Simulation summary

At the r²SCAN+rVV10 with HSE06 band edges level, N(S) in InBiS3 (space group Pnma, orthorhombic) (site 4c at 0.31 0.25 0.71, in the growth that favours it most) shows an E_f(q = +3, EF = E_VBM) of -0.07 eV, an E_f(q = +2, EF = E_VBM) of 1.15 eV, an E_f(q = +1, EF = E_VBM) of 2.07 eV, an E_f(q = 0, EF = E_VBM) of 3.09 eV and an E_f(q = -1, EF = E_VBM) of 3.88 eV.
According to r²SCAN, ZnHoPO (space group R-3m, rhombohedral) has a CB1–CB2 separation of 0.56 eV, a hole effective mass of 0.48 m_e, a density-of-states mass md* for holes of 1.3 m_e and a hole effective density of states (Nv) at 300 K of 3.7e+19 cm⁻³.